First-principles data

formula, space group, method, result
VFe₁₄Ge, Cmmm, r2SCAN+DMFT at 600 K with a fixed double counting, "relative change in resistivity for a tenfold reduction in the assumed scattering rate 8 %; S²σ (paramagnetic, DMFT, T = 600 K) 0.0 μW/(cm K²); electronic thermal conductivity κ_e in the paramagnetic state at 600 K from DMFT 14.5 W/m·K"
trigonal SrMg₂N₂(0001)/tetragonal CuAlS₂(101), -, r2SCAN+rVV10 with HSE06 band edges, valence band step from CuAlS₂ to SrMg₂N₂ -0.11 eV; conduction band step from CuAlS₂ to SrMg₂N₂ -0.30 eV
CsTa₄S₈, R3̄m, r2SCAN+rVV10, intensity reflection coefficient at 450 nm 12 %; intensity reflection coefficient at 550 nm 36 %; intensity reflection coefficient at 633 nm 46 %; intensity reflection coefficient at 650 nm 47 %
VCoRhGe, I4̄m2, r2SCAN+SOC, orbital moment per V atom (M ∥ c) 0.006 Bohr magnetons; orbital moment per Rh atom (M ∥ c) 0.005 Bohr magnetons; V orbital moment for magnetization along the a axis 0.005 Bohr magnetons; Rh orbital moment for magnetization along the a axis 0.005 Bohr magnetons